Task: estimate the DFT-r2SCAN result for Ni4Pt3Zn in No. 51.
Answer: ⟨q_Bader⟩(Ni) 0.28 e, ⟨q_Bader⟩(Pt) -0.55 e and ⟨q_Bader⟩(Zn) 0.51 e

Q: What does DFT-r2SCAN give for BaLa2Te4 in No. 62?
A: The enthalpy of formation is -1.95 eV per atom.

Task: estimate the r²SCAN+rVV10 result for Cs2HfBrCl5 in No. 107.
Answer: E_above_hull 2 meV per atom, cohesive energy (E_coh) 4.14 eV per atom, volumetric mass density 4.16 g/cm3 and SOC-corrected formation energy -2.329 eV per atom

Task: estimate the DFT-HSE06 result for SrLaAg2Sb2 in No. 164 (remark: doubtful: it includes the strain energy of another functional's geometry).
Answer: enthalpy of formation -0.87 eV per atom

Task: estimate the r²SCAN+U result for RbNpCl5 in No. 15.
Answer: Rb 4p orbital occupancy per atom 6.0, VBM-referenced center of mass of the occupied Rb 4p partial DOS -8.92 eV, Np 6d orbital occupancy per atom 2.1, Np 5f orbital occupancy per atom 3.8, VBM-referenced center of mass of the occupied Np 5f partial DOS -0.93 eV and Cl 3p orbital occupancy per atom 5.4

Q: What does r²SCAN+rVV10 give for C12H18AgN5O3S in No. 31?
A: The Ag 4d orbital occupancy per atom is 9.9, the VBM-referenced center of mass of the occupied Ag 4d partial DOS is -2.22 eV, the C 2p orbital occupancy per atom is 2.7, the VBM-referenced center of mass of the occupied C 2p partial DOS is -5.73 eV, the O 2p orbital occupancy per atom is 4.9 and the VBM-referenced center of mass of the occupied O 2p partial DOS is -3.95 eV.

Task: estimate the HSE06 with spin–orbit coupling result for CB electrons in Ba3Lu4O9 in No. 155.
Answer: thermopower S with 1e+18 carriers/cm³ at 600 K -622 μV K⁻¹, thermopower S with 1e+19 carriers/cm³ at 600 K -427 μV K⁻¹, thermopower S with 1e+20 carriers/cm³ at 600 K -252 μV K⁻¹ and thermopower S with 1e+21 carriers/cm³ at 600 K -124 μV K⁻¹

Q: What does DFT-r2SCAN give for Mg2Co3Ge in No. 194?
A: The Bader volume averaged over Mg sites is 5.6 Å3, the Bader volume averaged over Co sites is 17.1 Å3 and the Bader volume averaged over Ge sites is 20.0 Å3.

Q: What does DFT-r2SCAN give for Nb2NiRh in No. 139?
A: The electric field gradient (EFG) Vzz at niobium nuclei is -2.29 ×10²¹ V/m², the η of the EFG at Nb is 0.00, the magnitude of the Nb quadrupole coupling constant is 17.7 MHz, the position of the highest-frequency peak in the niobium NQR spectrum is 2.95 MHz, the electric field gradient (EFG) Vzz at nickel nuclei is -0.73 ×10²¹ V/m² and the η of the EFG at Ni is 0.00.

Q: What does DFT-HSE06 give for interstitial Li in wurtzite ZnO in P63mc?
A: The (+1/0) charge transition level below the CBM is 0.03 eV.
Experimentally, ZnO (P63mc) has a defect level below the conduction band of 0.05 eV (for Li, donor, interstitial).

Q: What does DFT-HSE06 give for Cd6Zn2Se5Te3 in No. 156?
A: The enthalpy of formation is -0.68 eV per atom.

Q: What does DFT-r2SCAN give for Ac3I2O10 in No. 139?
A: The ωp is 0.71 eV, the rms Fermi velocity ⟨v_F²⟩^(1/2) is 1.55 ×10⁵ m/s, the ρ0λ product is 155 ×10⁻¹⁶ Ω m², the ωp,min is 0.63 eV, the largest principal plasma frequency is 0.76 eV and the product of resistivity and electron mean free path along the most favourable axis is 130 ×10⁻¹⁶ Ω m².